DFT results

crystal & symmetry & method & conduction-band density-of-states effective mass [m₀] & electron effective density of states (Nc) at 300 K [cm⁻³] & spacing of the two lowest CBs [eV] & effective hole mass [m₀] & density of states effective mass of holes [m₀] & valence-band effective DOS at 300 K [cm⁻³] \\
\hline
TlIn4Br5 & Immm & r²SCAN+rVV10 & 0.68 & 1.4e+19 & 0.34 & 0.36 & 0.69 & 1.4e+19 \\